Calculated properties

- KBi2O2F3 (I4/mmm): DFT-r2SCAN volume of the unit cell 255.7 Å³, number of atoms in the cell 16
- AgBiP2Se6 (R-3): revPBE+D3 volume of the unit cell (hexagonal axes, 60 atoms) 1430 Å³, volume per atom 23.83 Å³
- Hf2Sn3S4Se6 (P3m1): BEEF-vdW volume of the unit cell (15 atoms) 409.4 Å³
- KIrCl4F2 (C2/c, #15): DFT-r2SCAN volume of the unit cell 821.4 Å³, number of formula units Z 4, volume per atom 25.67 Å³
- 18R-zinc sulfide: DFT-PBEsol volume of the unit cell (hexagonal axes) 692.6 Å³, number of atoms in the cell 36
- alumina (Al2O3) (R3m, #160): DFT-PBEsol volume of the unit cell (hexagonal axes) 138.0 Å³, number of atoms in the cell 15
- hexagonal Li3Sb (P63/mmc): DFT-r2SCAN volume of the unit cell 158.8 Å³, number of formula units Z 2
- platinum disulfide (PtS2) (P-3m1, #164): PBE+D3(BJ) volume of the unit cell 51.79 Å³, number of formula units Z 1
- Ti4Ru (R-3m, #166): BEEF-vdW volume of the unit cell (hexagonal axes) 240.6 Å³, number of atoms in the cell 15
- CsRbLiGaH6 (P3m1): r2SCAN+SOC volume of the unit cell 153.7 Å³, number of formula units Z 1, volume per atom 15.37 Å³
- LaAgTe2 (P2_1/c, #14): r2SCAN+rVV10 volume of the unit cell (Z = 4) 538.2 Å³, volume per atom 33.64 Å³
- LiBaAl3N4 (I4_1/a, #88): r2SCAN+rVV10 volume of the unit cell 1724 Å³, number of atoms in the cell 144
- U3Co3Sb4 (I-43d): DFT-r2SCAN volume of the unit cell 825.6 Å³, number of formula units Z 4
- MgIn3 (Pm-3m, #221): LDA+U volume of the unit cell 91.85 Å³, number of formula units Z 1
- NaAlSe2S (Cm, #8): SG4 volume of the unit cell (10 atoms) 229.7 Å³
- Nb2TiC3 (Immm, #71): MACE-MPA-0 (machine-learned potential) volume of the unit cell (Z = 2) 131.8 Å³